Computed values

Crystal	Space group	Functional	Remark	Result
B7Li5O14Rb2	#40	r2SCAN shifted to the HSE06 gap	-	n_a(589 nm) 1.56; n (E ∥ b, λ = 589 nm) 1.58; refractive index along the c axis at 589 nm 1.57
Cs2La2STe3	#156	r2SCAN+rVV10 shifted to the HSE06 gap	-	n(E ⊥ c) at 589 nm 2.68; refractive index along the c axis at 589 nm 2.51
Nb3Ru	Pm-3n	r²SCAN	doubtful: two programs disagree under PBEsol	589 nm refractive index 4.255
Li3MnTi2S6	C2/m	r2SCAN shifted to the HSE06 gap	-	n (E ∥ b, λ = 589 nm) 1.75; refractive index at 589 nm normal to the ab plane 2.83; n_a(589 nm) 3.39
PbRb	#142	r2SCAN shifted to the HSE06 gap	-	n(E ⊥ c) at 589 nm 3.88; refractive index along the c axis at 589 nm 3.65
InNb2Rh2Sb	#122	r2SCAN shifted to the HSE06 gap	-	n(E ⊥ c) at 589 nm 6.41; refractive index along the c axis at 589 nm 6.24
As2Br9Fr3	#164	r2SCAN+rVV10 shifted to the HSE06 gap	-	n(E ⊥ c) at 589 nm 2.45; refractive index along the c axis at 589 nm 2.47
CrTi(PO4)3	P1	r2SCAN+U shifted to the HSE06 gap	-	principal refractive index at 589 nm (axis inclined 31° to c) 1.42; principal refractive index at 589 nm (59° from b) 1.38; principal refractive index at 589 nm (axis inclined 59° to c) 1.45
C13H14N2O6	#1	r2SCAN+rVV10 shifted to the HSE06 gap	-	index of refraction at 589 nm along a principal axis tilted 58° from a 1.58; principal refractive index at 589 nm (36° from b) 1.88; index of refraction at 589 nm along a principal axis tilted 32° from a 2.85
C14H14O4	#2	r2SCAN+rVV10 shifted to the HSE06 gap	-	principal refractive index at 589 nm (axis inclined 31° to c) 1.60; principal refractive index at 589 nm (57° from b) 1.89; principal refractive index at 589 nm (34° from b) 2.07
CsF6NaRu	#149	r2SCAN shifted to the HSE06 gap	-	n(E ⊥ c) at 589 nm 1.49; refractive index along the c axis at 589 nm 1.48
Ba2Cl11Cr2Rb	#139	r2SCAN+U+rVV10 shifted to the HSE06 gap	-	n(E ⊥ c) at 589 nm 1.84; refractive index along the c axis at 589 nm 1.85